| formula | space group | theory | selenium electric field gradient (V_zz) [×10²¹ V/m²] | Se quadrupolar asymmetry parameter η_Q |
|---|---|---|---|---|
| Ba8As5Se | I-4 | r²SCAN+rVV10 | 3.37 | 0.00 |